1. Pt$_{2}$Zn$_{2}$O$_{7}$ (space group Fd$\bar{3}$m): DFT-HSE06 calculated band gap in one spin channel 3.96 eV
2. Ag$_{6}$TeF$_{12}$ (space group R$\bar{3}$): DFT-HSE06 calculated band gap in one spin channel 3.91 eV
3. Mn$_{2}$Cs$_{3}$Br$_{8}$ (space group R$\bar{3}$m): DFT-HSE06 calculated band gap in one spin channel 5.62 eV
4. Mn3SbO8 (space group P63mc): DFT-HSE06 calculated band gap in one spin channel 4.61 eV
5. IrAgBa$_{2}$O$_{6}$ (space group Fm$\bar{3}$m): DFT-HSE06 calculated band gap in one spin channel 3.97 eV
6. Cs3BaTc2O8 (space group P-3m1): DFT-HSE06 calculated band gap in one spin channel 5.09 eV
7. Na2MnCrSe4 (space group P2/m): DFT-HSE06 calculated band gap in one spin channel 2.72 eV
8. Ba2NiNbO6 (space group Fm-3m): DFT-HSE06 calculated band gap in one spin channel 4.23 eV
9. Am$_{6}$YO$_{12}$ (space group R$\bar{3}$): DFT-HSE06 calculated band gap in one spin channel 5.24 eV
10. Cu$_{3}$CeLi$_{4}$F$_{12}$ (space group Im$\bar{3}$): DFT-HSE06 calculated band gap in one spin channel 4.90 eV
11. Co$_{7}$CuCa$_{4}$Sr$_{4}$O$_{24}$ (space group Cm): DFT-HSE06 calculated band gap in one spin channel 0.98 eV
12. MnNi$_{2}$S$_{4}$ (space group Imma): DFT-HSE06 calculated band gap in one spin channel 1.68 eV
13. Pd$_{3}$SbO$_{8}$ (space group R$\bar{3}$m): DFT-HSE06 calculated band gap in one spin channel 2.94 eV
14. VMn$_{3}$Ag$_{3}$Se$_{8}$ (space group R$\bar{3}$m): DFT-HSE06 calculated band gap in one spin channel 2.20 eV